Calculated properties

r²SCAN predicts that orthorhombic In7 La3 [Cmmm] has a reflectance (450 nm) of 65 %, a reflectance (550 nm) of 70 %, a reflectance (633 nm) of 70 % and a reflectance (650 nm) of 70 %.
r²SCAN predicts that Li2Au5Cd [I4/mmm] has a reflectance (450 nm) of 60 %, a reflectance (550 nm) of 67 %, a reflectance (633 nm) of 83 % and a reflectance (650 nm) of 85 %.
r²SCAN predicts that tetragonal Li4 Sn1 Tl3 [I4/mmm] has a reflectance (450 nm) of 89 %, a reflectance (550 nm) of 91 %, a reflectance (633 nm) of 91 % and a reflectance (650 nm) of 91 %.
r²SCAN gives orthorhombic Al3 Mg1 Pd1 [Pnma] a reflectance (450 nm) of 68 %, a reflectance (550 nm) of 68 %, a reflectance (633 nm) of 70 % and a reflectance (650 nm) of 70 %.
r²SCAN predicts that tetragonal O1 Sc1 Y2 Zr1 [P4/mmm] has a reflectance (450 nm) of 46 %, a reflectance (550 nm) of 47 %, a reflectance (633 nm) of 51 % and a reflectance (650 nm) of 51 %.
r²SCAN gives cubic Mn6 Ni16 Si7 [Fm-3m] a reflectance (450 nm) of 53 %, a reflectance (550 nm) of 55 %, a reflectance (633 nm) of 57 % and a reflectance (650 nm) of 57 %.
r²SCAN gives trigonal P7 Rh12 Y2 [P-3] a reflectance (450 nm) of 50 %, a reflectance (550 nm) of 49 %, a reflectance (633 nm) of 51 % and a reflectance (650 nm) of 51 %.
r²SCAN gives cubic B3 Ge1 Ni10 [Fm-3m] a reflectance (450 nm) of 45 %, a reflectance (550 nm) of 55 %, a reflectance (633 nm) of 57 % and a reflectance (650 nm) of 57 %.